At the r²SCAN level, Pt2CoCr (space group P4/mmm) shows a density of 14.92 g/cm³, a cohesive energy of 5.17 eV/atom and a states at Fermi level of 0.59 per eV per atom.
At the r²SCAN+rVV10 level, CdF2 (space group P-3m1) shows a net magnetic moment of 0.00 μB per atom.
At the MACE-MPA-0+D3(BJ) (machine-learned potential) level, ordered Sc0.25In0.75N (space group Pm-3m) (under biaxial strain of -4.5% in the (001) plane, other dimensions fixed) shows an energy relative to the unstrained cell of 82.09 meV/atom and a mean in-plane stress, positive in tension of -27.34 GPa.
At the a learned potential, quasi-harmonic to first order, on a structure that the potential relaxed and DFT didn't level, Li4Rh7P6 (space group Im-3m) shows a mean linear thermal expansion at 300 K by a learned potential of 8.2 10⁻⁶/K, a mean linear thermal expansion from 300 to 1000 K by a learned potential of 9.1 10⁻⁶/K, a mean Grüneisen parameter at 300 K by a learned potential of 1.48, a thermal pressure coefficient at 300 K by a learned potential of 4.00 MPa/K, a thermal expansion along a at 300 K by a learned potential of 8.2 10⁻⁶/K and a thermal expansion along b at 300 K by a learned potential of 8.2 10⁻⁶/K.
At the r²SCAN level, Y2SrH6 (space group P-3m1) shows a net magnetic moment of 0.00 μB per atom.
According to LDA, Cs2PuCl6 (space group P-3m1) has a depth of absorption at 30.4 nm by TDDFT of 69.5 nm, a depth of absorption at 58.4 nm by TDDFT of 11.6 nm, a reflectance at 30.4 nm by TDDFT of 0.41 %, a reflectance at 58.4 nm by TDDFT of 9.9 % and a depth of absorption at 30.4 nm over that at 58.4 nm of 6.0.
At the LDA (VWN) level, ZrTaCu2 (space group P-6m2) shows a theoretical band gap of 0.00 eV.
At the r²SCAN level, KTiO(BO3) (space group P3) shows a formation energy of -2.81 eV per atom.
At the PBEsol level, HfZr2NbN4 (space group P-6m2) shows a bulk modulus of 284 GPa.
According to MACE-MPA-0 (machine-learned potential), MoHfSi4 (space group P4/mmm) (remark: without LO-TO splitting) has a highest zone-center phonon frequency of 376 cm⁻¹.
According to r²SCAN+rVV10, Pb2CuO2Br2 (space group P21/m) has a density of 7.48 g/cm³, an energy above competing phases of 93 meV/atom and a cohesive energy of 3.71 eV/atom.
According to PBEsol, YInN2 (space group P-4m2) has a long-wavelength refractive index (mean over directions) of 2.696.